Crystal, Space group, Method, Result
Mn2(SO4)3, P-1, r2SCAN+U+rVV10, volume of the conventional unit cell (34 atoms) 428.4 Å³; volume per atom 12.60 Å³
RbCN, Pmmn, PBEsol, unit cell volume (Z = 2) 153.8 Å³
cubic BaTiO3, Pm-3m, PBEsol, unit cell volume 62.70 Å³; number of formula units Z 1
AgScF6, P-1, r2SCAN+rVV10, unit cell volume 106.5 Å³; number of formula units Z 1; volume per atom 13.31 Å³
BaNiSn2, Cmcm, r2SCAN, unit cell volume (16 atoms) 419.8 Å³; volume per atom 26.24 Å³
WMoSe6, P4mm, PBE, unit cell volume 273.4 Å³; number of formula units Z 1
Ti4VSn2Si, I4/mcm, r2SCAN+rVV10, cell volume V 541.8 Å³; number of formula units Z 4
ScRuN, Ibam, r2SCAN, conventional cell volume (Z = 32) 1168 Å³